Formula	Symmetry	Functional	Remark	Result
CaMg(AsO4)F	C2/c, No. 15	HSE06 hybrid DFT	-	unit cell volume 392.3 Å³; number of atoms in the cell 32
cubic CsPbBr3	Pm-3m	PET-OMat-S+D3(BJ) (machine-learned potential)	-	conventional cell volume 208.2 Å³; number of formula units Z 1
orthorhombic nickel monosilicide	Pnma, No. 62	r2SCAN+rVV10	-	unit cell volume (Z = 4) 94.51 Å³
AlZr4N3	P63/mmc, No. 194	r2SCAN meta-GGA	-	cell volume (16 atoms) 227.5 Å³
Tl2CrMnCl6	P4/mmm	PET-OMat-S (machine-learned potential)	-	volume of the unit cell (Z = 1) 253.9 Å³
PdGeS2Se	C2/m, No. 12	r2SCAN+rVV10	-	volume of the conventional unit cell 447.9 Å³; number of atoms in the cell 20
LaZnPO	R-3m	DFT (PBEsol)	-	conventional cell volume (hexagonal axes, Z = 6) 430.3 Å³
MgZn5	P-6m2, No. 187	DFT (PBEsol)	-	unit cell volume (Z = 1) 90.99 Å³; volume per atom 15.16 Å³
MgTi2O4	Fd-3m, No. 227	PET-MAD-S 1.6 (machine-learned potential)	-	unit cell volume (56 atoms) 604.7 Å³
HoCoCd2Ga3	P-4m2	MACE-MPA-0 (machine-learned potential)	-	unit cell volume 136.3 Å³; number of formula units Z 1; volume per atom 19.48 Å³
ordered In0.6Ga0.4P	I-4m2, No. 119	DFT-LDA	-	unit cell volume (20 atoms) 459.0 Å³
FeCoGa2	P4/mmm, No. 123	r2SCAN meta-GGA	-	conventional cell volume (Z = 1) 48.24 Å³
Sc2LuAlO6	R3	RPBE	-	cell volume (hexagonal axes, 30 atoms) 349.8 Å³
Pd5Ag2Si3	P4/mmm	r2SCAN meta-GGA	-	unit cell volume (Z = 1) 159.3 Å³; volume per atom 15.93 Å³
Nb3Pd4Si4	Immm, No. 71	PET-OMat-S (machine-learned potential)	-	volume of the conventional unit cell 341.6 Å³; number of formula units Z 2
silver aluminium sulfide	P63/mmc, No. 194	r2SCAN meta-GGA	-	unit cell volume (Z = 2) 157.2 Å³
CrMo2Co6Zn3	Cmmm, No. 65	r2SCAN meta-GGA	-	unit cell volume (24 atoms) 280.8 Å³
Al3PBi2	P4/mmm, No. 123	r2SCAN meta-GGA	-	volume of the conventional unit cell (Z = 1) 129.7 Å³
CeV4O12	P4/nbm, No. 125	r2SCAN meta-GGA	-	cell volume V 543.7 Å³; number of atoms in the cell 34
CFN	Pmmn, No. 59	DFT-LDA	doubtful: it relaxed to a cell whose proportions differ from the given one's by over 8%	cell volume 89.51 Å³; number of formula units Z 2; volume per atom 14.92 Å³
zinc-blende GaN	F-43m	r2SCAN+D3(BJ)	-	cell volume 92.83 Å³; number of formula units Z 4; volume per atom 11.60 Å³
CdTiGa2	P4/mmm, No. 123	DFT (PBEsol)	-	cell volume 65.40 Å³; number of formula units Z 1
FeGaGe	F-43m, No. 216	PET-OMat-S (machine-learned potential)	-	unit cell volume (Z = 4) 183.9 Å³
Hf4NiAl	I422, No. 97	rVV10	-	cell volume 231.7 Å³; number of atoms in the cell 12
Hf4NbOsBi2	I4/mcm	r2SCAN meta-GGA	-	unit cell volume (Z = 4) 687.7 Å³
CoTeI	P21/m, No. 11	vdW-DF2	-	unit cell volume 170.9 Å³; number of formula units Z 2
KCuZrSe3	Cmcm, No. 63	r2SCAN+rVV10	-	volume of the unit cell (24 atoms) 568.6 Å³
Rb3NbF7	Cm, No. 8	r2SCAN meta-GGA	-	unit cell volume 430.5 Å³; number of formula units Z 2
AgCu3Au3In	P-6m2, No. 187	MACE-MPA-0 (machine-learned potential)	-	unit-cell volume (8 atoms) 131.9 Å³; volume per atom 16.49 Å³
Na3AuSe2	R-3c, No. 167	HSEsol	-	unit cell volume (hexagonal axes) 917.6 Å³; number of formula units Z 6
yttrium fluoroselenide	C2/m, No. 12	r2SCAN+D3(BJ)-ATM	-	volume of the unit cell 252.0 Å³; number of formula units Z 4
B1 indium nitride	-	r2SCAN meta-GGA	-	unit cell volume 100.9 Å³; number of atoms in the cell 8; volume per atom 12.61 Å³